{"compound": "ordered Mg0.25Cd0.25Zn0.5Se", "space_group": "I-4", "method": "HSE06", "theoretical energy band gap [eV]": 2.47}
{"compound": "Y2GeCl2", "space_group": "R-3m", "method": "r²SCAN+D4", "ρ [g/cm³]": 4.00, "energy relative to competing phases [meV/atom]": -44}
{"compound": "AgAlP2Se6", "space_group": "C2", "system": "conduction electrons", "method": "HSE06 with spin–orbit coupling", "maximum PF/τ at 300 K [×10¹⁰ W/(m K² s)]": 13, "maximum PF/τ at 600 K [×10¹⁰ W/(m K² s)]": 26, "maximum PF/τ at 900 K [×10¹⁰ W/(m K² s)]": 34}
{"compound": "In2Se3-oct on WS2", "method": "r²SCAN+rVV10 with HSE06 band edges", "CBO (In2Se3-oct − WS2) [eV]": -1.45}
{"compound": "ScZnGa2", "space_group": "Cmcm", "method": "r²SCAN", "mean Bader atomic volume of scandium [Å³]": 12.2, "mean Bader atomic volume of zinc [Å³]": 16.5, "mean Bader atomic volume of gallium [Å³]": 19.8}
{"compound": "LuZnPO", "space_group": "R-3m", "method": "r²SCAN", "root-mean-square displacement of lutetium along the c axis at 298 K [Å]": 0.068, "u_rms of Lu perpendicular to c at 298 K [Å]": 0.069, "root-mean-square displacement of zinc along the c axis at 298 K [Å]": 0.102, "u_rms of Zn perpendicular to c at 298 K [Å]": 0.087, "root-mean-square displacement of phosphorus along the c axis at 298 K [Å]": 0.077, "u_rms of P perpendicular to c at 298 K [Å]": 0.077}
{"compound": "LiInSe2", "space_group": "Pna21", "method": "r²SCAN", "powder d_eff [pm/V]": 10.3, "d_max for E(2ω) ∥ E(ω) [pm/V]": 21.2, "Miller's ratio [pm/V]": 0.129}
{"compound": "Ti4CrSi3", "space_group": "I4/mcm", "method": "r²SCAN", "volume scaling exponent of the magnetic moment": 3.80, "hydrostatic bulk modulus [GPa]": 141}
{"compound": "Li2FeSiO4", "space_group": "Pnma", "method": "r²SCAN+U", "electron effective mass along [001] [m_e]": 0.60, "me*[100] [m_e]": 0.61, "electron mass parallel to the b-axis [m_e]": 0.85}
{"compound": "SrCaCrF7", "space_group": "Pnma", "system": "(001)-oriented surface, Ca termination above 2 F", "method": "r²SCAN+U", "μ_loc (topmost Cr atoms) [μ_B]": 2.40}
{"compound": "ordered Cd0.5Hg0.5PbS1.5Se0.5", "space_group": "Pm", "method": "r²SCAN", "volume per atom [Å^3/atom]": 30.6}
{"compound": "Ir3Bi2S2", "space_group": "C2/m", "method": "r²SCAN", "mean Bader atomic volume of iridium [Å³]": 18.6, "mean Bader atomic volume of bismuth [Å³]": 24.3, "mean Bader atomic volume of sulfur [Å³]": 21.2}